When Ga8 Hf1 Pt8 Ta7 [F-43m, #216] is calculated with r2SCAN, the crystal density is 13.45 g/cm^3, the ΔE vs. competing phases is 25 meV atom⁻¹, the crystal binding energy relative to isolated atoms is 6.14 eV per atom and the N(E_F) is 0.59 per eV per atom.

When Ca3 Sr5 Te8 [R-3m, #166] is calculated with r²SCAN+rVV10, the rate of change of the band gap with pressure is -68.2 meV/GPa, the calculated hydrostatic deformation potential of the gap (dE_g/dlnV) is 2.62 eV, the calculated dE_g^dir/d ln V is 2.62 eV and the bulk modulus B is 38.4 GPa.